DFT results

## CsCrH₂F₆ [C2/c]
r²SCAN+U+rVV10 shifted to the HSE06 gap results
refractive index at long wavelengths: 1.47
electronic permittivity: 2.17
refractive index at 589 nm: 1.48
birefringence at long wavelengths: 0.051
birefringence at 589 nm: 0.053
Abbe number: 76

## Na4PbSi2Se6 [C2]
r²SCAN shifted to the HSE06 gap + spin-orbit coupling results
refractive index at long wavelengths: 2.47
electronic permittivity: 6.08
refractive index at 589 nm: 2.70
birefringence at long wavelengths: 0.149
birefringence at 589 nm: 0.188
onset of direct absorption at 1 per μm: 2.61 eV

## Na₂PaPo₃ [C2/m]
r²SCAN+rVV10 shifted to the HSE06 gap results
refractive index at long wavelengths: 2.59
electronic permittivity: 6.70
refractive index at 589 nm: 2.84
birefringence at long wavelengths: 0.129
birefringence at 589 nm: 0.202
onset of direct absorption at 1 per μm: 2.48 eV

## Cs3ZrOF5 [I4mm]
r²SCAN shifted to the HSE06 gap results
refractive index at long wavelengths: 1.54
electronic permittivity: 2.38
refractive index at 589 nm: 1.56
birefringence at long wavelengths: 0.066
birefringence at 589 nm: 0.071
Abbe number: 62

## RbCeGaS₄ [P2₁/m]
r²SCAN+rVV10 shifted to the HSE06 gap results
refractive index at long wavelengths: 2.61
electronic permittivity: 6.81
refractive index at 589 nm: 3.01
birefringence at long wavelengths: 0.342
birefringence at 589 nm: 0.508
onset of direct absorption at 1 per μm: 1.32 eV

## Cs2U3TaO12 [C2/m]
r²SCAN+U shifted to the HSE06 gap results
refractive index at long wavelengths: 1.99
electronic permittivity: 3.95
refractive index at 589 nm: 2.05
birefringence at long wavelengths: 0.017
birefringence at 589 nm: 0.014
Abbe number: 22

## K₂LaSmS₄ [P2/m]
r²SCAN+rVV10 shifted to the HSE06 gap results
refractive index at long wavelengths: 2.16
electronic permittivity: 4.65
refractive index at 589 nm: 2.26
birefringence at long wavelengths: 0.116
birefringence at 589 nm: 0.146
Abbe number: 14

## PdSiF₆ [R3̄]
r²SCAN shifted to the HSE06 gap results
refractive index at long wavelengths: 1.52
electronic permittivity: 2.32
refractive index at 589 nm: 1.54
birefringence at long wavelengths: 0.006
birefringence at 589 nm: 0.007
Abbe number: 53

## AgCd₂WO₆ [C2/m]
r²SCAN shifted to the HSE06 gap results
refractive index at long wavelengths: 2.46
electronic permittivity: 6.08
birefringence at long wavelengths: 0.424
birefringence at 589 nm: 0.719
onset of direct absorption at 1 per μm: 2.01 eV

## Sr₆P₂NBr₃ [C2/m]
r²SCAN+rVV10 shifted to the HSE06 gap results
refractive index at long wavelengths: 2.22
electronic permittivity: 4.93
refractive index at 589 nm: 2.43
birefringence at long wavelengths: 0.024
birefringence at 589 nm: 0.071
onset of direct absorption at 1 per μm: 2.52 eV

## Li3OsO4 [P2/c]
r²SCAN shifted to the HSE06 gap results
refractive index at long wavelengths: 2.19
electronic permittivity: 4.78
refractive index at 589 nm: 2.34
birefringence at long wavelengths: 0.158
birefringence at 589 nm: 0.230
onset of direct absorption at 1 per μm: 2.75 eV

## CsPb₂BiBr₈ [P2/m]
r²SCAN+rVV10 shifted to the HSE06 gap results
refractive index at long wavelengths: 2.13
electronic permittivity: 4.52
refractive index at 589 nm: 2.26
birefringence at long wavelengths: 0.119
birefringence at 589 nm: 0.154
Abbe number: 10

## NaCo₂InF₈ [Cmmm]
r²SCAN+U shifted to the HSE06 gap results
refractive index at long wavelengths: 1.49
electronic permittivity: 2.23
refractive index at 589 nm: 1.50
birefringence at long wavelengths: 0.033
birefringence at 589 nm: 0.035
Abbe number: 62

## BiInS₂ [P2₁/m]
r²SCAN shifted to the HSE06 gap + spin-orbit coupling results
refractive index at long wavelengths: 3.70
electronic permittivity: 13.7
refractive index at 589 nm: 3.69
birefringence at long wavelengths: 1.352
birefringence at 589 nm: 0.300
onset of direct absorption at 1 per μm: 0.69 eV

## ordered BeTe₀.₇₅Se₀.₂₅ [P4̄m2]
r²SCAN shifted to the HSE06 gap results
refractive index at long wavelengths: 2.56
electronic permittivity: 6.55
refractive index at 589 nm: 2.69
birefringence at long wavelengths: 0.007
birefringence at 589 nm: 0.012
onset of direct absorption at 1 per μm: 3.72 eV

## NaPuO₂ [C2/c]
r²SCAN shifted to the HSE06 gap results
refractive index at long wavelengths: 2.24
electronic permittivity: 5.00
refractive index at 589 nm: 2.83
birefringence at long wavelengths: 0.285
birefringence at 589 nm: 0.827
onset of direct absorption at 1 per μm: 2.05 eV

## NpCl4 [I41/amd]
r²SCAN+rVV10 shifted to the HSE06 gap results
refractive index at long wavelengths: 2.04
electronic permittivity: 4.18
refractive index at 589 nm: 2.14
birefringence at long wavelengths: 0.109
birefringence at 589 nm: 0.139
Abbe number: 11

## FrPb(CO₃)F [P6̄m2]
r²SCAN shifted to the HSE06 gap + spin-orbit coupling results
refractive index at long wavelengths: 1.83
electronic permittivity: 3.34
refractive index at 589 nm: 1.87
birefringence at long wavelengths: 0.128
birefringence at 589 nm: 0.139
Abbe number: 26

## SrMg₂F₆ [P3̄1m]
r²SCAN shifted to the HSE06 gap results
refractive index at long wavelengths: 1.38
electronic permittivity: 1.91
refractive index at 589 nm: 1.39
birefringence at long wavelengths: 0.000
birefringence at 589 nm: 0.000
Abbe number: 120

## BaCa2Si3O9 [P-1]
r²SCAN shifted to the HSE06 gap results
refractive index at long wavelengths: 1.68
electronic permittivity: 2.81
refractive index at 589 nm: 1.69
birefringence at long wavelengths: 0.010
birefringence at 589 nm: 0.011
Abbe number: 67
experimental value: refractive index 1.681 (single crystal, at 589 nm, in the basal plane)

## Ba₂CuF₆ [Cmce]
r²SCAN shifted to the HSE06 gap results
refractive index at long wavelengths: 1.56
electronic permittivity: 2.43
refractive index at 589 nm: 1.57
birefringence at long wavelengths: 0.026
birefringence at 589 nm: 0.034
Abbe number: 54

## Er₆IrI₁₀ [P1̄]
r²SCAN+rVV10 shifted to the HSE06 gap results
refractive index at long wavelengths: 2.79
electronic permittivity: 7.77
refractive index at 589 nm: 2.67

## Hf2Pd2AlSb [I-42d]
r²SCAN shifted to the HSE06 gap results
refractive index at long wavelengths: 4.23
electronic permittivity: 17.9
refractive index at 589 nm: 4.85
birefringence at long wavelengths: 0.036
birefringence at 589 nm: 0.238
onset of direct absorption at 1 per μm: 1.00 eV

## BaB4Se7 [Pmn21]
r²SCAN shifted to the HSE06 gap results
refractive index at long wavelengths: 2.60
electronic permittivity: 6.75
refractive index at 589 nm: 2.75
birefringence at long wavelengths: 0.044
birefringence at 589 nm: 0.064
Abbe number: 14

## Ba2BiGa11O20 [Cm]
r²SCAN shifted to the HSE06 gap + spin-orbit coupling results
refractive index at long wavelengths: 1.85
electronic permittivity: 3.43
refractive index at 589 nm: 1.89
birefringence at long wavelengths: 0.015
birefringence at 589 nm: 0.016
Abbe number: 36

## KCaLaCl6 [P-31c]
r²SCAN+rVV10 shifted to the HSE06 gap results
refractive index at long wavelengths: 1.62
electronic permittivity: 2.62
refractive index at 589 nm: 1.64
birefringence at long wavelengths: 0.026
birefringence at 589 nm: 0.028
Abbe number: 48

## Mg2HgSe3 [Cc]
r²SCAN+rVV10 shifted to the HSE06 gap results
refractive index at long wavelengths: 2.36
electronic permittivity: 5.58
refractive index at 589 nm: 2.62
birefringence at long wavelengths: 0.023
birefringence at 589 nm: 0.072
onset of direct absorption at 1 per μm: 2.25 eV

## C17H14ClFN2O [P-1]
r²SCAN+rVV10 shifted to the HSE06 gap results
refractive index at long wavelengths: 1.81
electronic permittivity: 3.29
refractive index at 589 nm: 1.89
birefringence at long wavelengths: 0.311
birefringence at 589 nm: 0.408
Abbe number: 13

## Fr₂TlFeO₄ [I4̄]
r²SCAN+U shifted to the HSE06 gap results
refractive index at long wavelengths: 2.04
electronic permittivity: 4.15
refractive index at 589 nm: 2.18
birefringence at long wavelengths: 0.068
birefringence at 589 nm: 0.073
onset of direct absorption at 1 per μm: 2.71 eV

## RbPbScF₆ [Imma]
r²SCAN shifted to the HSE06 gap results
refractive index at long wavelengths: 1.56
electronic permittivity: 2.44
refractive index at 589 nm: 1.58
birefringence at long wavelengths: 0.038
birefringence at 589 nm: 0.042
Abbe number: 46

## Cs2Pd3S4 [P63/mmc]
r²SCAN+rVV10 shifted to the HSE06 gap results
refractive index at long wavelengths: 2.45
electronic permittivity: 5.99
refractive index at 589 nm: 2.73
birefringence at long wavelengths: 0.026
birefringence at 589 nm: 0.105
onset of direct absorption at 1 per μm: 2.54 eV

## SrLaBi₂S₆ [P2₁/c]
r²SCAN shifted to the HSE06 gap + spin-orbit coupling results
refractive index at long wavelengths: 3.10
electronic permittivity: 9.58
refractive index at 589 nm: 3.67
birefringence at long wavelengths: 0.364
birefringence at 589 nm: 0.648
onset of direct absorption at 1 per μm: 1.57 eV